Calculated properties

When Ca4Ga6O13 (I-43m) is calculated with HSE12s, the cell volume V is 720.3 Å³ and the number of formula units Z is 2.

When CaNi2PdZn2 (P-3m1) is calculated with HSE03, the unit cell volume (6 atoms) is 97.60 Å³ and the volume per atom is 16.27 Å³.

We ran MACE-MPA-0 (machine-learned potential) on Mn3Ge (P63/mmc) and found that its volume of the conventional unit cell (8 atoms) is 94.94 Å³.

When Cs2BeS2 (Ibam) is calculated with HSEsol, the cell volume is 570.6 Å³ and the number of atoms in the cell is 20.

When SrGeOSe2 (P212121) is calculated with r²SCAN+rVV10, the unit-cell volume (20 atoms) is 481.1 Å³.

When zinc-blende mercury(II) telluride is calculated with r2SCAN meta-GGA, the unit cell volume is 284.0 Å³ and the number of atoms in the cell is 8.

We ran r²SCAN+U on CuCrO2 (P63/mmc) and found that its unit-cell volume (Z = 2) is 87.44 Å³.

We ran rev-vdW-DF2 on GeTe (germanium(II) telluride) (F-43m) and found that its unit-cell volume is 302.1 Å³, its number of formula units Z is 4 and its volume per atom is 37.77 Å³.

When CaCuAuGeS4 (C2) is calculated with r2SCAN meta-GGA (remark: doubtful: it relaxed to a cell whose proportions differ from the given one's by over 8%), the cell volume is 351.6 Å³, the number of formula units Z is 2 and the volume per atom is 21.97 Å³.

When Ni2SnGe3 (Pn-3m) is calculated with AM05, the cell volume V is 196.8 Å³, the number of formula units Z is 2 and the volume per atom is 16.40 Å³.

When orthorhombic perovskite barium titanium oxide is calculated with r2SCAN meta-GGA, the unit cell volume (Z = 2) is 130.2 Å³.

We ran MACE-MPA-0 (machine-learned potential) on MgLaNO (Pmc21) and found that its conventional cell volume (Z = 2) is 133.8 Å³.

We ran rVV10 on F (elemental fluorine) (Cmce) (remark: doubtful: two programs disagree under rVV10) and found that its volume of the unit cell is 105.1 Å³ and its number of atoms in the cell is 8.

We ran r²SCAN+rVV10 on CdZnAs4 (F222) and found that its volume of the unit cell is 549.6 Å³, its number of atoms in the cell is 24 and its volume per atom is 22.90 Å³.

When SnPbTe2 (P4/mmm) is calculated with SevenNet-l3i5 (machine-learned potential), the volume of the conventional unit cell (4 atoms) is 136.9 Å³.

We ran r2SCAN meta-GGA on CaNi3Zn2 (P6/mmm) and found that its cell volume (Z = 1) is 87.19 Å³.

We ran r2SCAN meta-GGA on inverse Heusler Fe2NiSi and found that its cell volume V is 177.9 Å³ and its number of atoms in the cell is 16.

When GeSn3O8 (P2/m) is calculated with GGA-PBEsol, the volume of the conventional unit cell (12 atoms) is 138.0 Å³.

We ran HSE06 hybrid DFT on Al3W3Mo2 (Cmm2) and found that its volume of the conventional unit cell (Z = 2) is 247.2 Å³.

When Na7GdBe8AlO4(AsO4)7 (C2) is calculated with r2SCAN meta-GGA, the cell volume is 1361 Å³, the number of formula units Z is 2 and the volume per atom is 12.15 Å³.

When ScIr2Al (Fm-3m) is calculated with r2SCAN meta-GGA, the volume of the unit cell (Z = 4) is 238.4 Å³.

We ran r2SCAN meta-GGA on Hf5TaAlC3 (P3m1) and found that its cell volume is 162.1 Å³, its number of atoms in the cell is 10 and its volume per atom is 16.21 Å³.

When Sc2NiB2 (Immm) is calculated with r2SCAN meta-GGA, the unit cell volume is 121.7 Å³ and the number of formula units Z is 2.

We ran r2SCAN meta-GGA on Ag2Al2Se3Te (C2) and found that its volume of the unit cell is 417.1 Å³ and its number of formula units Z is 2.